Calculated properties

| compound | space group | functional | result |
|---|---|---|---|
| ScBrI$_{2}$ | No. 11 | GGA-PBEsol | unit cell volume 300.7 Å³; number of atoms in the cell 8 |
| NiAg$_{2}$Sr$_{2}$O$_{2}$Se$_{2}$ | No. 139 | CHGNet 0.3.0 (machine-learned potential) | unit cell volume 338.2 Å³; number of formula units Z 2 |
| BaPuF$_{6}$ (barium plutonium fluoride) | No. 166 | r²SCAN+U | cell volume (hexagonal axes, 24 atoms) 645.1 Å³; volume per atom 26.88 Å³ |
| Cu3ScIn2O6 | C2/m | MACE-MPA-0 (machine-learned potential) | volume of the conventional unit cell (24 atoms) 336.8 Å³ |
| NaTa$_{3}$O$_{8}$ (sodium tantalum oxide) | No. 59 | SevenNet-l3i5 (machine-learned potential) | cell volume (24 atoms) 354.7 Å³ |
| Au$_{5}$Sn$_{4}$ intermetallic | No. 87 | PET-OMat-S (machine-learned potential) | unit cell volume (Z = 2) 450.1 Å³ |
| Y$_{6}$Fe$_{4}$Pd$_{13}$ intermetallic | No. 229 | GGA-PBE | conventional cell volume (46 atoms) 858.4 Å³; volume per atom 18.66 Å³ |
| TiGeAs | No. 129 | rSCAN | unit cell volume 99.41 Å³; number of formula units Z 2 |
| SeO$_{3}$ | No. 182 | r2SCAN meta-GGA | unit cell volume (8 atoms) 73.38 Å³ |
| BaSrGa$_{2}$Sn$_{2}$ intermetallic | No. 99 | HSE06 hybrid DFT | conventional cell volume (6 atoms) 187.6 Å³ |
| CaPd$_{5}$AlGa intermetallic | No. 107 | MS0 | unit cell volume 249.8 Å³; number of atoms in the cell 16 |
| UPt4Sn | F-43m | r2SCAN meta-GGA | unit cell volume 442.3 Å³; number of formula units Z 4 |
| NbTi$_{2}$VSi$_{4}$ (niobium titanium vanadium silicide) | No. 47 | PET-OMAD-S (machine-learned potential) | unit cell volume 113.7 Å³; number of formula units Z 1; volume per atom 14.21 Å³ |
| rutile FeF$_{2}$ | - | MS2 | unit cell volume 72.66 Å³; number of formula units Z 2 |
| tetragonal TiPbO$_{3}$ | - | DFT-LDA | unit cell volume 59.81 Å³; number of atoms in the cell 5 |
| GaB$_{2}$As$_{3}$ | No. 156 | HSE12 | conventional cell volume 98.32 Å³; number of formula units Z 1 |